First-principles data

r2SCAN with spin-orbit coupling run on CdGa2Se4 [R3] finished: overall uniaxial spin fraction at the valence band maximum in r²SCAN = 50 %, CBM spin splitting (r2SCAN) = 0.000 meV, r2SCAN k-linear spin-splitting coefficient at the CBM = 0.05 eV Å, Rashba-like share of the spin pattern at the bottom of the conduction band (r2SCAN meta-GGA) = 0.00 %, valley splitting energy at the top of the valence band with the r2SCAN meta-GGA = 0.000 meV